copper vanadium oxide (CuV6O15) [P1] | r2SCAN+U | B/G 1.78 | P-wave velocity VP 5.32 km s⁻¹ | speed of sound (transverse waves) 3.01 km s⁻¹ | average sound velocity 3.35 km s⁻¹ | Debye temperature TD 435 K | minimum lattice thermal conductivity 1.2 W m⁻¹ K⁻¹